{"compound": "Ti2RuGa2", "space_group": "P4/mbm", "method": "r²SCAN", "colour CIELAB (L*)": 80, "colour CIELAB (a*)": 0.00, "colour CIELAB (b*)": -1, "colour CIELAB (C*)": 1}
{"compound": "In3SbS6", "space_group": "P21/m", "system": "holes", "method": "HSE06 + SOC", "Seebeck coefficient at 300 K (doping 1e+18 per cm³) [μV/K]": 624, "Seebeck coefficient at 300 K (doping 1e+19 per cm³) [μV/K]": 426, "Seebeck coefficient at 300 K (doping 1e+20 per cm³) [μV/K]": 231, "Seebeck coefficient at 300 K (doping 1e+21 per cm³) [μV/K]": 67}